formula & space group & system & functional & remark & result \\
\hline
RhGeO4 & Cmmm, orthorhombic & - & vdW-DF3-opt1 & - & density of states within about 0.2 eV of the Fermi level 0.484 states/eV per atom \\
Tl2MnSnS4 & I-42m, tetragonal & - & r²SCAN+rVV10 & - & volume 24.7 Å³ per atom \\
CuCr3O8 & C2/m, monoclinic & - & r²SCAN+U & - & other spins edge below the valence band top 0.50 eV; other spins edge above the conduction band bottom 0.19 eV \\
Co2IrNi3Ga2 & P-4m2, tetragonal & - & LDA & without LO-TO splitting & highest zone-center phonon frequency 280 cm⁻¹ \\
barium fluoride (111) (Fm-3m)/ceria(111) (Fm-3m) heterojunction & - & - & r²SCAN+rVV10 with HSE06 band edges & - & valence offset (film less substrate) -2.43 eV; conduction offset (film less substrate) 2.93 eV \\
B3N3H6Cl6 & Pnma, orthorhombic & - & r²SCAN + spin-orbit coupling & - & valence spin splitting 0.00 meV; valence spin splitting coefficient α 0.00 eV Å; conduction spin splitting 0.00 meV; conduction spin splitting coefficient α 0.00 eV Å \\
ordered Ba0.5Sr0.5AgAs & P-3m1, trigonal & conduction electrons & HSE06 + spin-orbit coupling & - & highest power factor over relaxation time (300 K) 21 ×10¹⁰ W/(m K² s); highest power factor over relaxation time (600 K) 45 ×10¹⁰ W/(m K² s); highest power factor over relaxation time (900 K) 70 ×10¹⁰ W/(m K² s) \\
FeSn(PO4)2 & P21/m, monoclinic & (001) surface plane, O termination above P & r²SCAN+U & - & surface energy 0.86 J/m² \\
C24H24CoN6O4 & P-1 & - & r²SCAN+rVV10 & - & gap slope with pressure -23.8 meV/GPa; computed gap slope with log volume 0.38 eV; computed least direct gap slope with log volume 0.32 eV; log moment slope with log volume 0.00; hydrostatic bulk modulus 16.1 GPa \\
Na2LaPuO6 & P21/c, monoclinic & - & HSE06 & - & computed least direct gap 3.33 eV \\
NaSrSb & P-62m, hexagonal & - & r²SCAN+rVV10 & - & hole mass (in the ab plane) 1.5 m_e; hole mass (along c) 0.22 m_e \\
Ba2CuAgGe6 & Amm2, orthorhombic & - & r2SCAN & - & density of states within about 0.4 eV of the Fermi level 0.245 states/eV per atom; highest zone-centre vibration of the computed cell 204.5 cm⁻¹; energy of mixing from BaCuGe3 and BaAgGe3 in the I4mm structure -4.456 meV/atom \\